DFT results

r2SCAN meta-GGA predicts that a NiGa/CdTe(001) Schottky contact has an areal energy density of the interface of 1.05 J m⁻².